First-principles data

compound, symmetry, system, method, result
BaTe, P63/mmc, Sb on Te's site, r2SCAN+rVV10 with HSE06 band edges, 300 K emission peak width (FWHM) for capture of a CBM electron by the 0 charge state 0.28 eV
hexagonal Zn3AuRhNiZr3, P-6, -, DFT-r2SCAN, closest Ni–Zn contact distance 2.57 Å; closest Au–Zn contact distance 2.61 Å; closest Rh–Zn contact distance 2.66 Å; closest Zr–Ni contact distance 2.75 Å
SrPbBi2TiNb2O12, I4mm, -, DFT-HSE06, calculated smallest valence-to-conduction band separation at the same k-point 3.17 eV
tetragonal Ni9TiGe2, P4/mmm, -, DFT-r2SCAN, interband imaginary permittivity ε″ at 3 eV 16; interband imaginary permittivity ε″ at 5 eV 8.7
monoclinic PuB2O6, C2, -, r2SCAN+rVV10, fully spin-polarised energy range at the top of the valence band 0.57 eV; E_CBM(opposite spin) − E_CBM 0.38 eV
HgMn3O7, R-3, -, r2SCAN+U, effective density of states in the valence band at 300 K 9.1e+20 cm⁻³; ΔE to next VB (same spin) 0.00 eV; splitting between the highest spin-up and highest spin-down valence states 0.43 eV
orthorhombic VAlO4, Cmcm, negative charge carriers (e⁻), HSE06 with spin–orbit coupling, S at carrier concentration 1e+18 cm⁻³ and T = 900 K -892 μV K⁻¹; S at carrier concentration 1e+19 cm⁻³ and T = 900 K -693 μV K⁻¹; S at carrier concentration 1e+20 cm⁻³ and T = 900 K -495 μV K⁻¹; S at carrier concentration 1e+21 cm⁻³ and T = 900 K -297 μV K⁻¹
Pd2Ag4Au5, C2/m, -, DFT-r2SCAN, interband imaginary permittivity ε″ at 3 eV 7.6; interband imaginary permittivity ε″ at 5 eV 4.7
hexagonal ZnMg14Sb, P-6m2, -, DFT-r2SCAN, interband imaginary permittivity ε″ at 3 eV 4.6; interband imaginary permittivity ε″ at 5 eV 0.98
La2ZnGa2, C2/m, -, DFT-r2SCAN, elastic stiffness constant C46 0.6 GPa
BaCaGa, P4/nmm, -, DFT-r2SCAN, average partial charge on barium by Bader partitioning 1.06 e; average partial charge on calcium by Bader partitioning 1.21 e; average partial charge on gallium by Bader partitioning -2.26 e
cubic Sn2Ir, Fm-3m, -, DFT-r2SCAN, closest Ir–Sn contact distance 2.76 Å